First-principles data

Q: What does r2SCAN give for rhombohedral AlBaF6 (No. 166)?
A: The closest Al–F contact distance is 1.80 Å and the closest Ba–F contact distance is 2.75 Å.

Q: What does r2SCAN+rVV10 give for monoclinic RuCuTlCl6 (No. 4)?
A: The closest Ru–Cl contact distance is 2.29 Å, the closest Cu–Cl contact distance is 2.31 Å and the closest Tl–Cl contact distance is 3.08 Å.

Task: estimate the r2SCAN result for monoclinic RuPuAgO6 (No. 15).
Answer: closest Ru–O contact distance 1.87 Å, closest Pu–O contact distance 1.94 Å and closest Ag–O contact distance 2.16 Å

Task: estimate the r2SCAN result for HfNb5C6 (C2/m).
Answer: closest Nb–C contact distance 2.24 Å and closest Hf–C contact distance 2.26 Å

Task: estimate the r2SCAN+U result for trigonal V2YBa2F11 (No. 145).
Answer: closest V–F contact distance 2.03 Å, closest Y–F contact distance 2.12 Å and closest Ba–F contact distance 2.59 Å

Task: estimate the r2SCAN+U result for triclinic V10Ca3O25 (No. 1).
Answer: closest V–O contact distance 1.61 Å and closest Ca–O contact distance 2.21 Å

Task: estimate the r2SCAN result for tetragonal Rh3FeHf4 (No. 123).
Answer: closest Hf–Fe contact distance 2.75 Å and closest Hf–Rh contact distance 2.77 Å

Task: estimate the r2SCAN result for bradaczekite (NaCu4As3O12).
Answer: closest As–O contact distance 1.68 Å, closest Cu–O contact distance 1.90 Å and closest Na–O contact distance 2.48 Å

Q: What does r2SCAN give for monoclinic PdTi3C (No. 12)?
A: The closest Ti–C contact distance is 2.06 Å and the closest Ti–Pd contact distance is 2.62 Å.

Task: estimate the r2SCAN result for monoclinic AlAuS2 (No. 5).
Answer: closest Al–S contact distance 2.27 Å and closest Au–S contact distance 2.31 Å

Q: What does r2SCAN give for Li2Mg2IrAuIn2 (P-4m2)?
A: The closest Ir–In contact distance is 2.76 Å, the closest Li–In contact distance is 2.76 Å, the closest Li–Mg contact distance is 2.77 Å and the closest Mg–Au contact distance is 2.86 Å.

Task: estimate the r2SCAN+rVV10 result for monoclinic ReTl2I2Br4 (No. 12).
Answer: closest Re–Br contact distance 2.51 Å, closest Re–I contact distance 2.73 Å and closest Tl–Br contact distance 3.45 Å

Q: What does r2SCAN give for YCoNi2Ga4 (R-3m)?
A: The closest Co–Ga contact distance is 2.45 Å, the closest Ni–Ga contact distance is 2.46 Å and the closest Y–Ga contact distance is 2.96 Å.

Task: estimate the r2SCAN result for orthorhombic TaSc2LiN4 (No. 42).
Answer: closest Ta–N contact distance 2.00 Å, closest Li–N contact distance 2.17 Å and closest Sc–N contact distance 2.18 Å

Q: What does r2SCAN+rVV10 give for triclinic C8H6BrN3O2 (No. 2)?
A: The closest H–N contact distance is 1.04 Å, the closest C–H contact distance is 1.08 Å, the closest C–O contact distance is 1.21 Å, the closest C–N contact distance is 1.32 Å, the dNN(C–C) is 1.38 Å and the closest C–Br contact distance is 1.89 Å.

Task: estimate the r2SCAN result for monoclinic Au2Na3KP2 (No. 6).
Answer: closest Au–P contact distance 2.39 Å, closest Na–P contact distance 2.91 Å and closest K–P contact distance 3.10 Å

Task: estimate the r2SCAN result for ZrTiPd2Cu2In2 (P-4m2).
Answer: closest Cu–In contact distance 2.72 Å, closest Ti–Cu contact distance 2.72 Å, closest Pd–In contact distance 2.73 Å, closest Ti–Pd contact distance 2.73 Å and closest Zr–Pd contact distance 2.81 Å

Q: What does r2SCAN give for monoclinic InPtBa4 (No. 11)?
A: The closest Ba–Pt contact distance is 3.16 Å and the closest Ba–In contact distance is 3.41 Å.

Task: estimate the r2SCAN result for monoclinic InPd6Ba2Ge (No. 12).
Answer: closest Pd–Ge contact distance 2.47 Å, closest Pd–In contact distance 2.69 Å and closest Ba–Pd contact distance 3.25 Å

Task: estimate the r2SCAN result for tetragonal Mn2Ra2OSe2F2 (No. 139).
Answer: closest Mn–O contact distance 2.14 Å, closest Ra–F contact distance 2.71 Å and closest Mn–Se contact distance 2.82 Å

Q: What does r2SCAN+rVV10 give for triclinic C10H12Br8MnN6 (No. 2)?
A: The closest Mn–Br contact distance is 2.48 Å.

Task: estimate the r2SCAN+U result for cubic PuNaFr2Cl6 (No. 225).
Answer: closest Pu–Cl contact distance 2.72 Å, closest Na–Cl contact distance 2.76 Å and closest Fr–Cl contact distance 3.87 Å

Task: estimate the r2SCAN result for monoclinic GaCu2Ca2 (No. 15).
Answer: closest Cu–Ga contact distance 2.53 Å and closest Ca–Cu contact distance 2.98 Å

Task: estimate the r2SCAN+U result for monoclinic Sr2NiSe2O6Cl2 (No. 14).
Answer: closest Se–O contact distance 1.68 Å, closest Ni–O contact distance 2.08 Å, closest Ni–Cl contact distance 2.45 Å and closest Sr–O contact distance 2.51 Å

Task: estimate the r2SCAN result for tetragonal Cu2NbTiGe4 (No. 99).
Answer: closest Cu–Ge contact distance 2.46 Å, dNN(Ge–Ge) 2.59 Å, closest Ti–Ge contact distance 2.69 Å and closest Nb–Ge contact distance 2.72 Å

Q: What does r2SCAN give for cubic PdAgCs2F6 (No. 225)?
A: The closest Pd–F contact distance is 2.08 Å, the closest Ag–F contact distance is 2.34 Å and the closest Cs–F contact distance is 3.12 Å.

Q: What does r2SCAN give for cubic Co2FeW (No. 225)?
A: The closest Fe–Co contact distance is 2.53 Å and the closest W–Co contact distance is 2.53 Å.

Task: estimate the r2SCAN+rVV10 result for triclinic Pu2HCl8 (No. 2).
Answer: closest H–Cl contact distance 1.55 Å and closest Pu–Cl contact distance 2.69 Å

Task: estimate the r2SCAN result for monoclinic Hf6C5O (No. 12).
Answer: closest Hf–C contact distance 2.25 Å and closest Hf–O contact distance 2.36 Å

Task: estimate the r2SCAN result for rhombohedral Co3CrZr2 (No. 166).
Answer: closest Cr–Co contact distance 2.49 Å and closest Zr–Co contact distance 2.91 Å

Q: What does r2SCAN give for cubic CsC10 (No. 204)?
A: The dNN(C–C) is 1.42 Å and the closest Cs–C contact distance is 3.43 Å.

Q: What does r2SCAN give for Rh2MnSi (P4/mmm)?
A: The closest Rh–Mn contact distance is 2.58 Å and the closest Rh–Si contact distance is 2.58 Å.